Computed values

[r2SCAN] Ir2InB2 (iridium indium boride) (I4/mmm), (001) face: E_vac − E_F = 3.66 eV
[r2SCAN+rVV10] Cu2GeTe3 (Imm2), dilute limit of Ga doping (remark: it replaces Ge): ΔH_sol at saturation = -0.13 eV, relaxation volume ΔV_rel = -3.1 Å³ per solute atom
[r2SCAN] Zr3CoAl3Si2 (zirconium cobalt aluminum silicide) (P-62m): C_abs/V of a small sphere in water (400–700 nm) = 11 μm²/μm³, C_abs/V of a small sphere in water (700–1350 nm) = 3.9 μm²/μm³
[r2SCAN] Ag4B9Se9 (P-1): effective mass of holes in a direction inclined at 15° to [11−1] = 0.45 mₑ, effective mass of holes in a direction inclined at 8° to [1−10] = 0.93 mₑ, effective mass of holes in a direction inclined at 8° to [111] = 2.2 mₑ
[HSE06 + spin-orbit coupling] Al0.875In0.125N/GaN interface grown on Al0.25Ga0.75N(10−10): conduction band offset ΔE_c (positive if lower in the first layer) = -0.496 eV, computed band gap E_g of the first layer = 4.286 eV, computed band gap E_g of the second layer = 3.310 eV
[r2SCAN] polar orthorhombic HfO2, interstitial C (C_i) diffusion, q=+4: [0 0 1] migration barrier = 0.84 eV, activation barrier for migration along the (0 1 0) plane (upper bound) = 1.71 eV, upper-bound estimate of the three-dimensional migration energy barrier = 2.42 eV
[LAK] InAlPSb (P3m1), (11-20) surface, 8.5 Å film (remark: doubtful: it includes the strain energy of another functional's geometry): surface energy γ = 0.57 J m-2
[vdW-DF-cx] SrCaCr2O8 (I-4m2), neutral O vacancy (site 2 of 2), 36-atom cell: net spin magnetic moment per cell = 2 μB, highest spin moment of any atom = 1.792 μB